Simulation summary

| Compound | Space group | Case | experiment | Functional | Remark | Result |
|---|---|---|---|---|---|---|
| C17H11IN6 | Cc | - | - | r2SCAN+rVV10 | - | mean Bader atomic volume of carbon 9.9 Å³; mean Bader atomic volume of hydrogen 6.4 Å³; mean Bader atomic volume of nitrogen 17.4 Å³; mean Bader atomic volume of iodine 55.8 Å³ |
| Ca5SiO4(PO4)2 | P212121 | - | Ca5SiO4(PO4)2 (Pnma): optical gap 5.16 eV (powder, diffuse reflectance) | HSE06 | - | calculated energy gap 6.63 eV |
| amorphous La0.2Al0.2O0.6 | - | vanadium dopant on an Al site, mean over sites, Fermi level at the valence band's top, against bcc V and fcc Al | - | r2SCAN | the same calculation in HSE06 failed its lab check; a learned potential made the glass | E_f (q = +2) -1.62 eV; E_f (q = +1) -0.22 eV; E_f (q = 0) 2.18 eV; E_f (q = -1) 5.84 eV |
| ThRh2B2C | I4/mmm | - | - | r2SCAN with spin–orbit coupling | The undoped crystal's own electrons and holes change the coefficient by 10 μV/K or more up to 10²¹ per cm³ at 300 K, up to 10²¹ at 600 K and up to 10²¹ at 900 K, and the second set's often at heavier doping and lower temperature too. Those values, of which some even have their sign reversed, hang on the overlap, and on giving electrons and holes the same relaxation time. r2SCAN can close a real gap | Seebeck tensor component Saa at 300 K without doping 4 uV/K; Seebeck tensor component Saa at 600 K without doping 2 uV/K; Seebeck tensor component Saa at 900 K without doping 2 uV/K; thermoelectric power of the undoped crystal parallel to the c axis at 300 K -3 uV/K; thermoelectric power of the undoped crystal parallel to the c axis at 600 K -7 uV/K; thermoelectric power of the undoped crystal parallel to the c axis at 900 K -10 uV/K |
| B16C6Fe78 glass | - | - | - | r2SCAN | a learned potential made the glass | mass density (ρ) 7.311 g/cc; mean coordination number 12.13; bond length averaged over all bonds 2.471 Å; formation energy 0.079 eV per atom |
| LaIn2Bi | P4/mmm | - | - | r2SCAN | - | calculated density 8.36 g/cc; decomposition energy (negative if stable) 41 meV per atom; cohesive energy per atom 3.37 eV per atom; DOS at the Fermi level 0.49 per eV per atom |
| MgAl2Se4 | P-42m | - | - | r2SCAN+rVV10 | - | Pugh's ductility index (B/G) 2.05; longitudinal sound velocity 4.48 km/s; shear-wave speed cs 2.43 km/s; Debye velocity 2.71 km/s; Debye temperature 277 K; minimum lattice thermal conductivity 0.61 W/m·K |
| Ga2TaSbO8 | Cmmm | - | - | HSE06 | - | calculated smallest direct gap 3.537 eV |
| Sn4TeSe3 | Pm | temperature: 900, bands: hse06, carriers: electrons, doping: 19 | - | r2SCAN's bands fitted to HSE06's (with spin-orbit coupling) | - | E_CBM − E_VBM of the bands used (HSE06+SOC) 0.76 eV |
| BaAu6Ge4 | P1 | - | - | r2SCAN | - | N(EF) 0.29 per eV per atom |
| CaY2MoO6 | P1 | - | - | r2SCAN+U | - | elastic constant C44 64.9 GPa; elastic constant C55 62.8 GPa; elastic constant C66 59.5 GPa; elastic constant C14 7.7 GPa; elastic constant C15 2.8 GPa; elastic constant C16 -10.9 GPa |
| amorphous Fe56P24B20 | - | - | - | r2SCAN | a learned potential made the glass; this method failed its lab check | κL(300 K) 0.76 W/m·K |
| Li2(OH)I | Pnma | Li(i) defect | - | r2SCAN with HSE06 band edges | further charges may be stable | no. of unpaired e⁻ (charge +1) 0.00; no. of unpaired e⁻ (charge 0) 1 |
| Mg3Y6Cu2Ni | Cmmm | -0.5% biaxial strain in the (010) plane | - | r2SCAN | - | calculated energy gap 0.00 eV |
| ScTlS2O8 | P-3m1 | - | - | DD-RSH-CAM | - | calculated smallest direct gap 8.971 eV |
| Y3Co2In | P4/mmm | - | - | r2SCAN | - | Im ε_inter at ħω = 3 eV 18; Im ε_inter at ħω = 5 eV 7.5 |
| Sr3RuO6 | R-3 | neutral Sr vacancy, 40-atom cell, from the pure elements | - | SevenNet-l3i5 (machine-learned potential) | - | defect formation enthalpy ΔHf 6.73 eV |
| C9H14O4S | P-1 | - | - | r2SCAN+rVV10 | - | elastic constant C45 -0.3 GPa; elastic constant C46 1.9 GPa; elastic constant C56 1.3 GPa |
| La12AlSn3 | P4/mmm | - | - | MACE-MPA-0 (machine-learned potential) | - | ΔEf -0.42 eV per atom |
| Sr2Pt8Sb5P7 | P1 | - | - | TPSS | doubtful: it includes the strain energy of another functional's geometry | ΔEf -0.60 eV per atom |
| Np(SO4)2 | C2/m | - | - | r2SCAN | - | E_hull 0.0 meV per atom; cohesive energy per atom 4.95 eV per atom; calculated density 5.48 g/cc; energy of formation including the spin-orbit interaction -1.950 eV per atom |
| ZrRhBi | F-43m | holes | - | r2SCAN with spin–orbit coupling | The undoped crystal's own electrons and holes change the coefficient by 10 μV/K or more up to 10¹⁸ per cm³ at 900 K, and the second set's often at heavier doping and lower temperature too. Those values hang on the gap, and on giving electrons and holes the same relaxation time. HSE06 gives these bands a gap of 1.25 eV | Seebeck coefficient at 300 K and a carrier concentration of 1e+18 cm⁻³ 508 uV/K; Seebeck coefficient at 300 K and a carrier concentration of 1e+19 cm⁻³ 313 uV/K; Seebeck coefficient at 300 K and a carrier concentration of 1e+20 cm⁻³ 140 uV/K; Seebeck coefficient at 300 K and a carrier concentration of 1e+21 cm⁻³ 46 uV/K |
| SrMo0.25Fe0.75O3 | P4/mmm | random alloy | - | r2SCAN+U | - | mixing enthalpy -112.5 meV per atom; regular-solution coefficient of the mixing energy -3.000 eV per shared site; total spin moment per atom 0.00 μ_B/atom; calculated density 5.54 g/cc; volume in excess of the Vegard's law prediction 2.6 % |
| ZrNbPd12Sb2 | I4/mmm | - | - | r2SCAN | - | unit-cell edge length a 8.028 Å; lattice parameter c 7.923 Å; calculated density 11.09 g/cc; mean NN distance 2.784 Å |